DFT results

* Y2Ru3Ir [R-3m]: r2SCAN unit cell volume (hexagonal axes) 318.4 Å³, number of formula units Z 3
* high-temperature LiBH4: r2SCAN conventional cell volume (12 atoms) 109.6 Å³
* In3 N4 Y1 [Pm-3m, no. 221]: rev-vdW-DF2 unit cell volume 108.9 Å³, number of formula units Z 1
* ordered Mg0.5Hg0.25Zn0.25O [P4mm, no. 99]: PBE conventional cell volume (8 atoms) 94.67 Å³, volume per atom 11.83 Å³
* Ag3 Pd1 [Pmmn, no. 59]: r2SCAN cell volume (Z = 2) 133.0 Å³, volume per atom 16.62 Å³
* PtNi3Sn4 [R3m]: PBE unit cell volume (hexagonal axes) 427.2 Å³, number of formula units Z 3
* Al1 N4 Sc3 [P-43m, no. 215]: PBEsol unit-cell volume 105.6 Å³, number of formula units Z 1
* F8 Ge1 Ra2 [C2/m, no. 12]: r2SCAN volume of the unit cell 358.4 Å³, number of formula units Z 2
* BiSbGeO5 [Cm]: PBEsol cell volume (Z = 4) 458.6 Å³
* Al1 As1 P4 Sb4 [I-4m2, no. 119]: r2SCAN+rVV10 cell volume V 527.3 Å³, number of atoms in the cell 20
* O4 V1 Y1 [I41/amd, no. 141]: PBEsol unit-cell volume (Z = 4) 315.6 Å³
* O1 Sn1 [Pca21, no. 29]: LDA unit-cell volume (Z = 4) 140.3 Å³, volume per atom 17.54 Å³
* C54 TiSi2 [Fddd]: PBE unit cell volume (24 atoms) 339.9 Å³
* Al2 O6 Sr1 Ti1 [R32, no. 155]: PBEsol unit cell volume (hexagonal axes) 303.1 Å³, number of formula units Z 3
* Pt3 V2 Zn1 [P4/mmm, no. 123]: r2SCAN+SOC cell volume (6 atoms) 84.22 Å³
* Ge2 Lu1 Pd1 [Immm, no. 71]: r2SCAN cell volume V (32 atoms) 599.7 Å³